Computed values

compound; space group; system; method; remark; result
La3V2N6; I4/mmm, No. 139; -; r2SCAN; without LO-TO splitting; ω_max(Γ) 742 cm-1
MgNiP; Pnma, No. 62; -; r2SCAN; -; volume 13 Å³/atom
AgPbSeF; P4/nmm, No. 129; -1% biaxial strain in the (001) plane; PBEsol; -; volume 19 Å³/atom
Y2AuSb4; P-4m2, No. 115; -; r²SCAN+rVV10; -; "minimum Au–Sb interatomic distance 2.68 Å; closest Sb–Sb contact distance 3.09 Å; minimum Y–Sb interatomic distance 3.18 Å"
SrZn2MoN4; P3121, No. 152; -; r2SCAN; -; "ρ_calc 5.65 g/cm^3; decomposition energy ΔEd (compound minus competing phases) -22 meV per atom; cohesive energy Ec 4.33 eV atom⁻¹"
Hf2ZrNi2AuZn3; Amm2; -; r2SCAN; -; "minimum Ni–Zn interatomic distance 2.53 Å; minimum Au–Zn interatomic distance 2.58 Å; minimum Hf–Ni interatomic distance 2.71 Å; minimum Zr–Ni interatomic distance 2.73 Å"
KTi2Br6; C2/m, No. 12; -; r²SCAN+U+rVV10; -; "n(K 3p) per atom summed over filled states 6.0; K 3p-band center vs. VBM (occupied states) -13.88 eV; n(Ti 3d) per atom summed over filled states 2.5; Ti 3d-band center vs. VBM (occupied states) -2.13 eV; n(Br 4p) per atom summed over filled states 5.5; Br 4p-band center vs. VBM (occupied states) -3.50 eV"
MnRu3Ga2; Cmmm; -; r2SCAN; -; "λ at the reflectance dip 550 nm; dip reflectivity R_dip 44 %"
CaAs2Se4; C2/c, No. 15; -; r2SCAN; -; exfoliation energy 6.8 meV Å⁻²
C2H6OS; P21/c, No. 14; -; r²SCAN+rVV10 shifted to the HSE06 gap; -; "long-wavelength limit of the optical refractive index n∞ 1.62; ion-clamped dielectric constant 2.64; index of refraction at 589 nm 1.64; double refraction at long wavelengths 0.107; birefringence at 589 nm 0.113; νd 51"
CuZn2Ga8; C2/m; -; r2SCAN; -; calculated electronic band gap 0.0 eV
K2Zn3RuF12; R-3m, No. 166; -; r2SCAN; -; electron effective mass along c 17 m_0